Within HSE06+D3, InSCl (Pmmn, #59) is found to have a ΔH$_f$ of -0.98 eV atom⁻¹.
Within r2SCAN+rVV10, Li$_4$PdPt$_3$ (P$\bar{6}$m2, #187) is found to have a ΔH$_f$ of -0.54 eV atom⁻¹.
Rb$_2$La$_2$ZnTe$_5$ (Cmcm, #63) was studied in r2SCAN+rVV10, where its ΔH$_f$ equals -1.48 eV atom⁻¹.
Within WC, Pd4Se3S5 (R3) (remark: doubtful: it includes the strain energy of another functional's geometry) is found to have a ΔH$_f$ of -0.27 eV atom⁻¹.